DFT results

formula & space group & system & functional & remark & net moment [μB per atom] \\
\hline
Cu$_{2}$CdSiTeS$_{3}$ & Cm & - & HSE06 & - & 0.00 \\
Sc6CoIr3Sn2 & I4mm & - & GGA-PBEsol & - & 0.03 \\
Nb2Co4AlGa & P4/mmm & 1 + 1 superlattice & GGA-PBEsol & - & 0.50 \\
Ba8As5H & I-4 & - & r²SCAN & - & 0.00 \\
Th2FeAl4Ge2 & I4/mmm & - & r²SCAN & - & 0.00 \\
NiNb$_{4}$S$_{8}$ & P6$_{3}$/mmc & - & r²SCAN & - & 0.13 \\
MnHgSeTe & P3m1 & - & GGA-PBEsol & not the ground state & 1.23 \\
Pt$_{5}$CdP & P4/mmm & - & r²SCAN & - & 0.00 \\